compound; symmetry; case; method; remark; result
ordered Mg0.5Cd0.5Te; Amm2, orthorhombic; -; r²SCAN+rVV10 and r²SCAN; -; "strongest Raman line 117 cm-1; strongest Raman line percent of area 44; strongest Raman line efficiency 1800 ×10⁻⁹ per cm per sr; total Raman efficiency 4000 ×10⁻⁹ per cm per sr; mean electronic permittivity 5.93"
RuMgSb; Pnma, orthorhombic; -; r2SCAN; -; "mean Bader charge (Mg) 1.60 e; mean Bader charge (Ru) -1.04 e; mean Bader charge (Sb) -0.56 e"
BiTa2K3O9; P-3m1, trigonal; +0.75% biaxial strain in the (0001) plane; MACE-MPA-0 (machine-learned potential); without LO-TO splitting; highest zone-center phonon frequency 799 cm⁻¹
rocksalt thorium monocarbide(100) slab; Fm-3m, cubic; -; r2SCAN; -; adsorption energy of whole N2 in r2SCAN -0.50 eV
Sr3BO3P; P6_3/mmc, hexagonal; P-on-O antisite (P_O), in the growth that favours it most; r²SCAN with HSE06 band edges; further charges may be stable; formation energy with Fermi level in mid gap 2.41 eV
RbHfSe2F; P21/m; -; r²SCAN+rVV10; -; calculated least direct gap with spin-orbit coupling 1.62 eV
Ca4Si2O7F2; P2_1/c, monoclinic; F monovacancy (V_F), site 4e at 0.43 0.51 0.6; r²SCAN with HSE06 band edges; further charges may be stable; "transition level above valence band (+1/0) 4.63 eV; transition level below conduction band (+1/0) 1.82 eV; transition level above valence band (0/-1) 5.90 eV; transition level below conduction band (0/-1) 0.55 eV"
MgGa2HfO6; R3; -; HSE06+BSE; -; refractive index at 589 nm with excitons 2.063
AlVO4 (aluminum vanadate); P3_121, trigonal; -; derived from HSE06, and from the study of self-trapping (r²SCAN, with the carrier's self-interaction removed), with any spin-orbit correction; -; calculated band gap, with any spin-orbit shift, less the depth of the self-trapped electron's level 3.45 eV
wurtz-stannite GaCd2AgS4; -; free carriers (electrons); HSE06+SOC; -; "Seebeck coefficient at 900 K (doping 1e+18 per cm³) -423 μV/K; Seebeck coefficient at 900 K (doping 1e+19 per cm³) -232 μV/K; Seebeck coefficient at 900 K (doping 1e+20 per cm³) -84 μV/K"
InMgLaCa; F-43m, cubic; -; r2SCAN; -; "permittivity at 633 nm (ε1) -3.1; permittivity at 633 nm (ε2) 28"
Sn2CdBa3O8; Pm, monoclinic; -; r2SCAN; -; "density 6.522 g/cm³; mean distance to the nearest neighbour 2.219 Å; lattice constant a 6.507 Å; lattice constant b 3.384 Å; lattice constant c 10.31 Å; β of the conventional cell 93.60 °"
Sn6Ir7Zr4; Im-3m, cubic; -; r2SCAN; -; calculated band gap with spin-orbit coupling 0.00 eV
Hg6Si2O7; C2/m; -; r2SCAN; -; "mean Bader basin volume (Hg) 24.6 Å³; mean Bader basin volume (Si) 2.8 Å³; mean Bader basin volume (O) 14.7 Å³"
calcite-type scandium borate; R-3c, rhombohedral; -; PBEsol, with the gap widened to HSE06's; -; "electronic permittivity with the gap widened to HSE06's 3.4; static permittivity with the gap widened to HSE06's 14.2"
PaPtKSe3; Cmcm, orthorhombic; -; r²SCAN+rVV10 shifted to the HSE06 gap; -; "refractive index at 589 nm (along a) 3.35; refractive index at 589 nm (along b) 2.99; refractive index at 589 nm (along c) 5.13"
LaNiZn; P-62m; -; r2SCAN; -; "plasma frequency 3.52 eV; rms Fermi velocity 3.57 ×10⁵ m/s; resistivity times mean free path 15.4 ×10⁻¹⁶ Ω m²; lowest plasma frequency 3.07 eV; highest plasma frequency 4.29 eV; resistivity times mean free path along best axis 10.3 ×10⁻¹⁶ Ω m²"
CdGeN2 (cadmium germanium nitride); Pna2_1, orthorhombic; at 600 K; r2SCAN; -; "lattice thermal conductivity 11 W/(m K); isotopically pure lattice thermal conductivity 11 W/(m K); lattice thermal conductivity in 100 nm grains 4.6 W/(m K); lattice thermal diffusivity 3.9 mm²/s; isochoric heat capacity 2.88 MJ/(m³ K); heat capacity weighted anharmonic linewidth percent of frequency 1.7"
In5Au3Yb2; Cmc2_1, orthorhombic; -; r2SCAN; -; formation energy -0.59 eV per atom
KEuCuH4; P21/m; -; r2SCAN; -; calculated band gap 0.58 eV
Ga4PdRh2La; R-3m, rhombohedral; -; r2SCAN; -; "field gradient Vzz (La) 5.17 ×10²¹ V/m²; field gradient's asymmetry (La) 0.00; quadrupole coupling size (La) 25.8 MHz; highest NQR line (La) 5.52 MHz"
AlNiZnO4; C2/c, monoclinic; -; r²SCAN+U; -; mean electron effective mass 1.10 electron masses
SnNi3Ca2Ge; Pmma, orthorhombic; -; r2SCAN; -; "elastic constant (C44) 26.2 GPa; elastic constant (C55) 54.7 GPa; elastic constant (C66) 52.3 GPa"
IrGeP; Pmn2_1, orthorhombic; -; BLYP; -; volume 17.4 Å³ per atom